Within r2SCAN, GaZr3N2 [P63/mmc] is found to have a Tc (μ* = 0.10) of 6.4 K and a Tc (μ* = 0.16) of 2.8 K. L12 Mg3In [Pm-3m] was studied in r2SCAN, where its Tc (μ* = 0.10) equals 0.36 K and its Tc (μ* = 0.16) equals 0.00 K. YNiSi [Pnma] was studied in r2SCAN, where its Tc (μ* = 0.10) equals 1.4 K and its Tc (μ* = 0.16) equals 0.32 K.